First-principles data

Within DFT (r2SCAN), tetragonal yttrium palladium borocarbide (YPd$_2$B$_2$C) (I4/mmm, #139) is found to have a phonon-limited resistivity at 300 K along the best direction in r2SCAN of 57.25 μΩ cm. orthorhombic Ca$_2$Pt$_2$Cd (Immm, #71) was studied in DFT (r2SCAN), where its phonon-limited resistivity at 300 K along the best direction in r2SCAN equals 8.78 μΩ cm, its ratio of the highest to the lowest resistivity by direction in r2SCAN equals 1.63, its phonon-limited resistivity at 77 K by Ziman's formula in r2SCAN equals 2.14 μΩ cm, its rise of the phonon-limited resistivity with temperature at 300 K in r2SCAN equals 0.347 % per K, its Drude lifetime of the electrons at 300 K in r2SCAN equals 17.5 fs and its plasma energy in r2SCAN equals 5.09 eV. Within DFT (r2SCAN), ThCo2B2C (I4/mmm) is found to have a phonon-limited resistivity at 300 K along the best direction in r2SCAN of 23.19 μΩ cm, a ratio of the highest to the lowest resistivity by direction in r2SCAN of 1.07, a phonon-limited resistivity at 77 K by Ziman's formula in r2SCAN of 3.32 μΩ cm, a rise of the phonon-limited resistivity with temperature at 300 K in r2SCAN of 0.409 % per K, a Drude lifetime of the electrons at 300 K in r2SCAN of 18.2 fs and a plasma energy in r2SCAN of 3.32 eV. tetragonal BaPtSi$_3$ (I4mm, #107) was studied in DFT (r2SCAN), where its phonon-limited resistivity at 300 K along the best direction in r2SCAN equals 22.62 μΩ cm, its ratio of the highest to the lowest resistivity by direction in r2SCAN equals 1.73, its phonon-limited resistivity at 77 K by Ziman's formula in r2SCAN equals 3.12 μΩ cm, its rise of the phonon-limited resistivity with temperature at 300 K in r2SCAN equals 0.385 % per K, its Drude lifetime of the electrons at 300 K in r2SCAN equals 8.5 fs and its plasma energy in r2SCAN equals 4.67 eV. hexagonal ZnAl (P6$_3$/mmc, #194) was studied in DFT (r2SCAN), where its phonon-limited resistivity at 300 K along the best direction in r2SCAN equals 5.78 μΩ cm, its ratio of the highest to the lowest resistivity by direction in r2SCAN equals 1.19, its phonon-limited resistivity at 77 K by Ziman's formula in r2SCAN equals 0.98 μΩ cm, its rise of the phonon-limited resistivity with temperature at 300 K in r2SCAN equals 0.37 % per K, its Drude lifetime of the electrons at 300 K in r2SCAN equals 8.7 fs and its plasma energy in r2SCAN equals 9.31 eV. cubic LiNiZn$_2$ (Fm$\bar{3}$m, #225) was studied in DFT (r2SCAN), where its phonon-limited resistivity at 300 K along the best direction in r2SCAN equals 5.31 μΩ cm, its ratio of the highest to the lowest resistivity by direction in r2SCAN equals 1, its phonon-limited resistivity at 77 K by Ziman's formula equals 0.85 μΩ cm, its rise of the phonon-limited resistivity with temperature at 300 K in r2SCAN equals 0.37 % per K, its Drude lifetime of the electrons at 300 K in r2SCAN equals 15.0 fs and its plasma energy in r2SCAN equals 7.84 eV. Within DFT (r2SCAN), NaCaNi2N2 (P-4m2) is found to have a phonon-limited resistivity at 300 K along the best direction in r2SCAN of 2.30 μΩ cm, a ratio of the highest to the lowest resistivity by direction in r2SCAN of 131.76, a phonon-limited resistivity at 77 K by Ziman's formula in r2SCAN of 0.26 μΩ cm, a rise of the phonon-limited resistivity with temperature at 300 K of 0.48 % per K, a Drude lifetime of the electrons at 300 K in r2SCAN of 68.1 fs and a plasma energy in r2SCAN of 4.57 eV. Within DFT (r2SCAN), tetragonal Pd$_5$InP (P4/mmm, #123) is found to have a phonon-limited resistivity at 300 K along the best direction in r2SCAN of 9.47 μΩ cm. La2CF (R-3m) was studied in DFT (r2SCAN), where its phonon-limited resistivity at 300 K along the best direction in r2SCAN equals 29.16 μΩ cm. Within DFT (r2SCAN), tetragonal Hf$_3$Pb (I4/mmm, #139) is found to have a phonon-limited resistivity at 300 K along the best direction in r2SCAN of 35.46 μΩ cm. Within DFT (r2SCAN), hexagonal LiScSi (P$\bar{6}$2m, #189) is found to have a phonon-limited resistivity at 300 K along the best direction in r2SCAN of 27.32 μΩ cm, a ratio of the highest to the lowest resistivity by direction in r2SCAN of 2.42, a phonon-limited resistivity at 77 K by Ziman's formula in r2SCAN of 5.48 μΩ cm, a rise of the phonon-limited resistivity with temperature at 300 K of 0.39 % per K, a Drude lifetime of the electrons at 300 K in r2SCAN of 40.7 fs and a plasma energy in r2SCAN of 1.64 eV. Within DFT (r2SCAN), PbThTe (I4/mmm) is found to have a phonon-limited resistivity at 300 K along the best direction in r2SCAN of 9.10 μΩ cm, a ratio of the highest to the lowest resistivity by direction in r2SCAN of 19.03, a phonon-limited resistivity at 77 K by Ziman's formula in r2SCAN of 2.80 μΩ cm, a rise of the phonon-limited resistivity with temperature at 300 K in r2SCAN of 0.34 % per K, a Drude lifetime of the electrons at 300 K in r2SCAN of 20.3 fs and a plasma energy in r2SCAN of 4.26 eV. tetragonal YBe$_2$Al$_2$ (I4/mmm, #139) was studied in DFT (r2SCAN), where its phonon-limited resistivity at 300 K along the best direction in r2SCAN equals 7.72 μΩ cm, its ratio of the highest to the lowest resistivity by direction in r2SCAN equals 1.84, its phonon-limited resistivity at 77 K by Ziman's formula in r2SCAN equals 0.69 μΩ cm, its rise of the phonon-limited resistivity with temperature at 300 K equals 0.448 % per K, its Drude lifetime of the electrons at 300 K in r2SCAN equals 20.4 fs and its plasma energy in r2SCAN equals 5.13 eV.